r²SCAN gives tetragonal ordered Ta₀.₅Nb₀.₅Fe₂Pt (P4/mmm, #123) (spins ferromagnetic) a volume of 13.8 Å³/atom.
r2SCAN+rVV10 predicts that orthorhombic ordered Cs₀.₈Rb₀.₂Br (Immm, #71) has a field gradient Vzz (Rb) of -1.38 ×10²¹ V/m², a field gradient's asymmetry (Rb) of 0.79, a quadrupole coupling size (Rb) of 4.44 MHz and a highest NQR line (Rb) of 2.44 MHz.